Sc₁₆Ge₁₅MoO₅₆ (space group #12)
functional: r²SCAN
volume of the conventional unit cell: 1788 Å³
number of formula units Z: 2